Q: What does r2SCAN+rVV10 give for C4H7LiO2 in P21/c?
A: The stiffness coefficient c44 is 9.7 GPa, the stiffness coefficient c55 is 8.8 GPa, the stiffness coefficient c66 is 6.9 GPa, the stiffness coefficient c15 is -6.4 GPa, the stiffness coefficient c25 is -0.8 GPa and the stiffness coefficient c35 is -1.1 GPa.

Task: estimate the r2SCAN+rVV10 result for C15H8BrNS2 in P-1.
Answer: stiffness coefficient c11 17.8 GPa, stiffness coefficient c12 7.2 GPa, stiffness coefficient c13 11.7 GPa, stiffness coefficient c22 17.0 GPa, stiffness coefficient c23 2.8 GPa and stiffness coefficient c33 38.8 GPa

Q: What does DFT (r2SCAN) give for Sc₅MgRh₄ in P4/mmm, tetragonal?
A: The stiffness coefficient c11 is 188 GPa, the stiffness coefficient c12 is 80.3 GPa, the stiffness coefficient c13 is 72.9 GPa, the stiffness coefficient c33 is 121 GPa, the stiffness coefficient c44 is 55.8 GPa and the stiffness coefficient c66 is 43.5 GPa.

Task: estimate the DFT (r2SCAN) result for TiMnCu₄Zn₂ in P4/mmm, tetragonal.
Answer: stiffness coefficient c11 247 GPa, stiffness coefficient c12 36.4 GPa, stiffness coefficient c13 114 GPa, stiffness coefficient c33 169 GPa, stiffness coefficient c44 96.1 GPa and stiffness coefficient c66 11.2 GPa

Q: What does r2SCAN+rVV10 give for In₂Ta₃Te₆ in R32, rhombohedral?
A: The stiffness coefficient c11 is 101 GPa, the stiffness coefficient c12 is 25.2 GPa, the stiffness coefficient c13 is 19.0 GPa, the stiffness coefficient c33 is 67.3 GPa, the stiffness coefficient c44 is 22.4 GPa and the stiffness coefficient c14 is -0.1 GPa.

Task: estimate the DFT (r2SCAN) result for YTa₆C₃S₆ in C2/m, monoclinic.
Answer: stiffness coefficient c46 2.0 GPa

Task: estimate the r2SCAN+rVV10 result for C8H10Cd2N4O10S in P-1.
Answer: stiffness coefficient c44 14.3 GPa, stiffness coefficient c55 10.4 GPa, stiffness coefficient c66 4.7 GPa, stiffness coefficient c14 -8.4 GPa, stiffness coefficient c15 0.4 GPa and stiffness coefficient c16 0.0 GPa

Task: estimate the DFT (r2SCAN) result for Ba₃Sr₂Ca₄Mg₃Si₆O₂₄ in P3, trigonal.
Answer: stiffness coefficient c15 4.5 GPa

Task: estimate the DFT (r2SCAN) result for Fe₄CoB₂P in I4/mcm, tetragonal.
Answer: stiffness coefficient c11 308 GPa, stiffness coefficient c12 95.8 GPa, stiffness coefficient c13 164 GPa, stiffness coefficient c33 276 GPa, stiffness coefficient c44 119 GPa and stiffness coefficient c66 133 GPa

Q: What does DFT (r2SCAN) give for Y₃IrO₇ in Cmcm, orthorhombic?
A: The stiffness coefficient c44 is 88.9 GPa, the stiffness coefficient c55 is 84.8 GPa and the stiffness coefficient c66 is 29.5 GPa.

Task: estimate the r2SCAN+U and HSE06 result for AlVSbO₆ in P4₂nm, tetragonal.
Answer: stiffness coefficient c11 326 GPa, stiffness coefficient c12 191 GPa, stiffness coefficient c13 158 GPa, stiffness coefficient c33 488 GPa, stiffness coefficient c44 147 GPa and stiffness coefficient c66 236 GPa

Task: estimate the r2SCAN+U and HSE06 result for Ni₂FeSbO₆ in R3, rhombohedral.
Answer: stiffness coefficient c11 334 GPa, stiffness coefficient c12 147 GPa, stiffness coefficient c13 135 GPa, stiffness coefficient c33 297 GPa, stiffness coefficient c44 95.2 GPa and stiffness coefficient c14 1.4 GPa

Task: estimate the DFT (r2SCAN) result for V₃GaC in Cmcm, orthorhombic.
Answer: stiffness coefficient c44 65.1 GPa, stiffness coefficient c55 113 GPa and stiffness coefficient c66 157 GPa

Task: estimate the r2SCAN+U result for Ba₈Fe₈O₂₁ in P1, triclinic.
Answer: stiffness coefficient c11 188 GPa, stiffness coefficient c12 64.3 GPa, stiffness coefficient c13 50.5 GPa, stiffness coefficient c22 193 GPa, stiffness coefficient c23 57.1 GPa and stiffness coefficient c33 196 GPa

Task: estimate the r2SCAN+rVV10 result for C₁₈H₂₀CuN₆O₈ in P1̄, triclinic.
Answer: stiffness coefficient c45 -11.1 GPa, stiffness coefficient c46 4.3 GPa and stiffness coefficient c56 -5.7 GPa

Q: What does r2SCAN+U and HSE06 give for CuMnSbO₆ in P4₂nm, tetragonal?
A: The stiffness coefficient c11 is 270 GPa, the stiffness coefficient c12 is 194 GPa, the stiffness coefficient c13 is 142 GPa, the stiffness coefficient c33 is 454 GPa, the stiffness coefficient c44 is 123 GPa and the stiffness coefficient c66 is 204 GPa.